First-principles data

With r2SCAN, we obtain for La3Au2Si4 [C2/m] a unit-cell volume of 410.8 Å³, a number of formula units Z of 2 and a volume per atom of 22.82 Å³.

Calculations on trigonal NaAlTe$_{2}$ [P$\bar{3}$m1, trigonal] with PBEsol yield a unit-cell volume (4 atoms) of 106.1 Å³.

With PBEsol, we obtain for ε-ZrH$_{2}$ a unit-cell volume of 53.59 Å³ and a number of atoms in the cell of 6.

With HSE06, we obtain for monoclinic Ca$_{4}$Pd$_{4}$ZnHg [C2/m, monoclinic] a unit-cell volume (20 atoms) of 447.7 Å³.

With PBEsol, we obtain for Sc3Rh4Zn [R-3m] a unit-cell volume (hexagonal axes, 24 atoms) of 367.2 Å³.

Calculations on Na3AsF6 [C2/m] with r2SCAN yield a unit-cell volume of 571.6 Å³ and a number of atoms in the cell of 40.

With rev-vdW-DF2, we obtain for orthorhombic SnSe [Pnma, orthorhombic] a unit-cell volume (Z = 4) of 218.4 Å³ and a volume per atom of 27.30 Å³.

With r2SCAN+rVV10, we obtain for Mg2In3Te4 [P-3m1] a unit-cell volume (Z = 2) of 544.5 Å³ and a volume per atom of 30.25 Å³.

Calculations on K2Nb3Br9 [C2/m] with HSE06 yield a unit-cell volume of 1772 Å³ and a number of atoms in the cell of 56.

With r2SCAN, we obtain for Hf2TiN3 [P-3m1] a unit-cell volume of 65.64 Å³ and a number of atoms in the cell of 6.

With r2SCAN, we obtain for orthorhombic Co$_{3}$Ni$_{4}$Pt [Pmmm, orthorhombic] a unit-cell volume (8 atoms) of 90.88 Å³.

With LDA, we obtain for zinc-blende InSb [F-43m] a unit-cell volume (8 atoms) of 269.7 Å³ and a volume per atom of 33.72 Å³.

With r2SCAN+D3(BJ), we obtain for tetragonal TaPtAl [I4mm, tetragonal] a unit-cell volume (Z = 2) of 91.66 Å³ and a volume per atom of 15.28 Å³.

With PBE, we obtain for tetragonal Zr$_{2}$Si [I4/mcm, tetragonal] a unit-cell volume of 232.9 Å³, a number of formula units Z of 4 and a volume per atom of 19.41 Å³.

With r2SCAN, we obtain for tetragonal KPdGe [P4/nmm, tetragonal] a unit-cell volume (Z = 2) of 152.3 Å³.

Calculations on hexagonal NbRuZn [P6$_{3}$/mmc, hexagonal] with HISS+SOC yield a unit-cell volume of 89.10 Å³ and a number of formula units Z of 2.